| Compound | Symmetry | Functional | Remark | Result |
|---|---|---|---|---|
| BaU4Pt5 | Cmcm | r2SCAN meta-GGA | - | unit cell volume 975.6 Å³; number of atoms in the cell 40 |
| Pb2Cd2ZnSe5 | No. 8 | HSE06 hybrid DFT | - | unit cell volume (20 atoms) 617.5 Å³ |
| Sc4AlN5 | No. 156 | r2SCAN meta-GGA | - | unit cell volume 897.6 Å³; number of formula units Z 8; volume per atom 11.22 Å³ |
| WMn2Zn | No. 123 | HSE06 hybrid DFT | doubtful | unit cell volume (Z = 1) 61.57 Å³ |
| Zr2Co2SnTe | No. 122 | r²SCAN+rVV10 | - | unit cell volume (24 atoms) 443.8 Å³ |
| platinum silicide (PtSi) | No. 12 | HSE06 hybrid DFT | - | unit cell volume 248.7 Å³; number of formula units Z 8 |
| YScGa4N6 | No. 8 | r2SCAN meta-GGA | - | unit cell volume (Z = 2) 307.5 Å³ |
| InAlAsP | No. 156 | r2SCAN meta-GGA | - | unit cell volume 97.00 Å³; number of formula units Z 1; volume per atom 24.25 Å³ |
| InGa4AlN6 | No. 156 | DFT (PBEsol) | - | unit cell volume (Z = 1) 142.4 Å³ |
| gallium(III) nitride (GaN) | No. 136 | MACE-MPA-0 (machine-learned potential) | - | unit cell volume (Z = 4) 97.14 Å³ |
| Ti3Te | No. 223 | r2SCAN meta-GGA | - | unit cell volume 139.0 Å³; number of atoms in the cell 8; volume per atom 17.38 Å³ |
| WPbO4 | No. 52 | DFT (PBEsol) | - | unit cell volume (Z = 4) 336.6 Å³ |